When Y3MgAg3In2 (Amm2, no. 38) is calculated with r²SCAN, the elastic constant (C44) is 31.9 GPa, the elastic constant (C55) is 45.5 GPa and the elastic constant (C66) is 48.9 GPa.

When Ti2Co3Pt3 (Pmmm, no. 47) is calculated with r²SCAN + SOC, the magnetic anisotropy constant is 1.58 MJ/m³, the magnetic anisotropy energy is 0.35 meV per magnetic atom, the magnetic anisotropy field is 14 T, the magnetic hardness parameter is 4.83, the bound on the energy product is 17 kJ/m³ and the spin magnetisation is 0.29 T.

We ran GGA-PBEsol on HgMgSeTe (P3m1, no. 156) and found that its energy of formation is -0.55 eV/atom.

When Y6MnTe2 (P-62m, no. 189) is calculated with r²SCAN+rVV10, the sizes of spin moments (with spin-orbit coupling, Y) is 0.24 μB, the sizes of spin moments (with spin-orbit coupling, Mn) is 3.61 μB and the net spin moment (with spin-orbit coupling) is 0.28 μB per formula unit.

When La5ZnGa2 (I4/mcm) is calculated with r²SCAN, the plasma frequency is 2.06 eV, the rms Fermi velocity is 2.34 ×10⁵ m/s, the resistivity times mean free path is 30.7 ×10⁻¹⁶ Ω m², the lowest plasma frequency is 1.58 eV, the highest plasma frequency is 2.25 eV and the resistivity times mean free path along best axis is 26.2 ×10⁻¹⁶ Ω m².

We ran HSE on scheelite zirconium orthogermanate ((001) plane strained biaxially by -1%) and found that its theoretical smallest direct gap is 6.166 eV, its energy relative to the unstrained cell is 3.414 meV/atom and its mean in-plane stress, positive in tension is -5.053 GPa.

We ran HSE06 + SOC on hole carriers in CuInZrS3 (Cmcm, no. 63) and found that its highest power factor over relaxation time (300 K) is 7.0 ×10¹⁰ W/(m K² s), its highest power factor over relaxation time (600 K) is 19 ×10¹⁰ W/(m K² s) and its highest power factor over relaxation time (900 K) is 31 ×10¹⁰ W/(m K² s).

When Na4BaO3 (Cc, no. 9) is calculated with r²SCAN shifted to the HSE06 gap, the refractive index at long wavelengths is 1.74, the electronic permittivity is 3.02, the refractive index at 589 nm is 1.80, the birefringence at long wavelengths is 0.042, the birefringence at 589 nm is 0.050 and the Abbe number is 16.

We ran HSE06 on a learned potential's paths on Ca diffusion via vacancies in CaV2O4 (P21/c, no. 14) (ion charge: 2, path: the easiest) and found that its migration barrier is 0.85 eV.

We ran r²SCAN+rVV10 with HSE06 band edges on Cmcm Gd3NbO7(100) on F-43m GaSb(110) (remark: 4f levels left out) and found that its valence offset (film less substrate) is -2.93 eV and its conduction offset (film less substrate) is 0.71 eV.

When the (310) surface plane of Mn8Co (I4/mmm, no. 139) is calculated with r²SCAN, the work function is 3.77 eV.

We ran r²SCAN+rVV10 on Bi4O5S (P1, no. 1) and found that its density is 8.98 g/cm³, its energy above competing phases is 63 meV/atom and its cohesive energy is 3.92 eV/atom.

We ran r²SCAN on ZnHf(SO4)3 (R3c, no. 161) and found that its refractive indices for light polarised (across c) is 1.613 and its refractive indices for light polarised (along c) is 1.597.

We ran r²SCAN+rVV10 on C18H13ClN2O (P-1, no. 2) and found that its field gradient Vzz (O) is -16.9 ×10²¹ V/m², its field gradient's asymmetry (O) is 0.14, its quadrupole coupling size (O) is 10.5 MHz, its highest NQR line (O) is 3.13 MHz, its field gradient Vzz (Cl) is 34.1 ×10²¹ V/m² and its field gradient's asymmetry (Cl) is 0.13.

We ran r²SCAN on Sr2Au (Pnnm, no. 58) and found that its bulk modulus is 23 GPa.

We ran HSE on RbCrUO6(OH)·H2O (P21/c, no. 14) and found that its theoretical band gap is 3.85 eV.